We ran r²SCAN on In$_{6}$PAs$_{2}$Sb$_{3}$ (Cm) and found that its unit-cell volume is 629.4 Å³, its number of atoms in the cell is 24 and its volume per atom is 26.22 Å³.
We ran r2SCAN+rVV10 on Be$_{2}$CuNi (Fm$\bar{3}$m) and found that its unit cell volume (16 atoms) is 145.0 Å³ and its volume per atom is 9.060 Å³.
When ReRhPt (I4mm) is calculated with r²SCAN, the unit cell volume (Z = 2) is 86.88 Å³.
When C7H5CdN3S2 (P21/c) is calculated with r2SCAN+rVV10, the conventional cell volume is 938.9 Å³ and the number of atoms in the cell is 72.
When BiLa$_{6}$Ca$_{3}$P$_{2}$S$_{6}$ (R$\bar{3}$) is calculated with r²SCAN, the unit cell volume (hexagonal axes, 54 atoms) is 1435 Å³.
When B2 YMg is calculated with WC, the unit cell volume (Z = 1) is 53.15 Å³ and the volume per atom is 26.58 Å³.
When Ba3TiS5 (I4/mcm) is calculated with r²SCAN, the volume of the unit cell (Z = 4) is 1004 Å³.
We ran r²SCAN on IrCo$_{2}$Mn (I$\bar{4}$m2) and found that its conventional cell volume (Z = 2) is 98.88 Å³.
When scandium niobate (ScNbO$_{4}$) (Cmc2$_{1}$) is calculated with GGA-PBE, the unit cell volume is 313.4 Å³ and the number of formula units Z is 4.
When PuAg$_{2}$F$_{6}$ (Immm) is calculated with r2SCAN+U, the unit cell volume is 270.5 Å³ and the number of formula units Z is 2.
We ran r²SCAN on YAg2 (I4/mmm) and found that its volume of the conventional unit cell is 127.4 Å³ and its number of atoms in the cell is 6.
When SbSe$_{3}$ (P$\bar{1}$) is calculated with r2SCAN+rVV10, the conventional cell volume (Z = 6) is 685.9 Å³.